Calculated properties

rhombohedral Li$_{2}$NbOsO$_{6}$ (R3, #146) / DFT (PBE) / unit cell volume (hexagonal axes, 30 atoms): 318.9 Å³ / volume per atom: 10.63 Å³
monoclinic Fe$_{2}$CoPt$_{3}$ (P2/m, #10) / optPBE-vdW / volume of the unit cell (6 atoms): 84.12 Å³
Zn2GeO4 (P4122) / r2SCAN meta-GGA / unit cell volume (28 atoms): 290.9 Å³ / volume per atom: 10.39 Å³
orthorhombic CsTe (Pbam, #55) / SCAN+rVV10 / conventional cell volume: 353.8 Å³ / number of atoms in the cell: 8
Mg2Y2ZnAu3 (I4mm) / r2SCAN meta-GGA / volume of the unit cell: 325.3 Å³ / number of formula units Z: 2
trigonal PdFe (P$\bar{3}$m1, #164) / PET-OMat-S (machine-learned potential) / conventional cell volume (Z = 2): 55.50 Å³
monoclinic GeHf$_{2}$N$_{4}$ (Pm, #6) / DFT (PBE) / unit cell volume (Z = 2): 211.5 Å³
tetragonal SiZrN$_{2}$ (P4/mmm, #123) / r2SCAN meta-GGA / unit cell volume: 45.59 Å³ / number of formula units Z: 1
hexagonal Ta$_{2}$NbN$_{3}$ (P$\bar{6}$, #174) / TPSS / unit cell volume (6 atoms): 69.14 Å³
epsilon-Ti$_{2}$N (P4$_{2}$/mnm, #136) / SevenNet-l3i5 (machine-learned potential) / volume of the conventional unit cell (Z = 2): 74.69 Å³
orthorhombic AgInS$_{2}$ (Ama2, #40) / PET-OMAD-S (machine-learned potential) / unit cell volume: 768.1 Å³ / number of atoms in the cell: 32 / volume per atom: 24.00 Å³
tetragonal AcScO$_{2}$S (P4mm, #99) / r2SCAN meta-GGA / unit cell volume: 96.45 Å³ / number of formula units Z: 1 / volume per atom: 19.29 Å³
monoclinic HfMoO$_{5}$ (Pm, #6) / DFT (PBEsol) / unit-cell volume: 93.97 Å³ / number of formula units Z: 1
orthorhombic YGaPb$_{8}$ (Cmmm, #65) / r2SCAN meta-GGA / unit cell volume: 584.8 Å³ / number of formula units Z: 2 / volume per atom: 29.24 Å³
alpha-Sn / rev-vdW-DF2 / unit cell volume (8 atoms): 299.4 Å³
Tl2Hg3Se4 (C222) / r²SCAN+rVV10 / cell volume: 505.4 Å³ / number of atoms in the cell: 18 / volume per atom: 28.08 Å³
hexagonal MoCo$_{3}$B$_{2}$ (P6/mmm, #191) / r2SCAN meta-GGA (remark: doubtful: a missing or small moment may come from starting with too little spin, or none) / cell volume V (6 atoms): 56.70 Å³
trigonal SrBaCu$_{2}$As$_{2}$ (P$\bar{3}$m1, #164) / DFT (PBEsol) / cell volume V: 137.2 Å³ / number of formula units Z: 1
triclinic Lu$_{15}$TaW$_{7}$TcO$_{48}$ (P1, #1) / r2SCAN meta-GGA / volume of the unit cell: 856.8 Å³ / number of formula units Z: 1
orthorhombic PbH$_{3}$Br (Cmc2$_{1}$, #36) / PET-OMat-S+D3(BJ) (machine-learned potential) / cell volume V: 376.4 Å³ / number of formula units Z: 4
orthorhombic Hf$_{4}$CoNi$_{3}$Si$_{4}$ (Pmm2, #25) / DFT (PBEsol) / unit cell volume: 191.7 Å³ / number of atoms in the cell: 12
Heusler Co$_{2}$FeSi / DFT (PBE) / unit cell volume (Z = 4): 177.4 Å³ / volume per atom: 11.09 Å³
Hg3GeS4 (P1) / rVV10 / unit-cell volume (8 atoms): 198.4 Å³ / volume per atom: 24.80 Å³
orthorhombic Sc$_{2}$O$_{3}$ (Immm, #71) / SevenNet-l3i5 (machine-learned potential) / unit cell volume: 128.5 Å³ / number of formula units Z: 2
NiAs-type BaO (P63/mmc) / r2SCAN meta-GGA / unit-cell volume (Z = 2): 82.17 Å³
BaCaF4 (Cmc21) / r²SCAN+rVV10 / unit cell volume: 413.3 Å³ / number of formula units Z: 4
cubic TiPtCoAl (F$\bar{4}$3m, #216) / HSE06 hybrid DFT (remark: not the ground state) / cell volume: 224.1 Å³ / number of formula units Z: 4 / volume per atom: 14.00 Å³
Ca2HgZnTe4 (R3m) / vdW-DF2 / volume of the conventional unit cell (hexagonal axes, 24 atoms): 995.1 Å³
HgZn2S2Se (Imm2) / Stillinger-Weber (force field) / unit cell volume (Z = 2): 269.3 Å³
trigonal Ga$_{2}$InN$_{3}$ (P$\bar{3}$m1, #164) / DFT (PBE) / unit-cell volume: 130.3 Å³ / number of formula units Z: 2
Th2S3-type Ti$_{2}$O$_{3}$ / HSE06 hybrid DFT / volume of the conventional unit cell (Z = 4): 177.8 Å³
cubic NaWF$_{6}$ (Fm$\bar{3}$m, #225) / PET-OMat-S (machine-learned potential) / conventional cell volume: 617.6 Å³ / number of atoms in the cell: 32